First-principles data

formula, space group, theory, total magnetic moment [μB per formula unit]
Cu3SF, R32, r2SCAN+rVV10, 0.00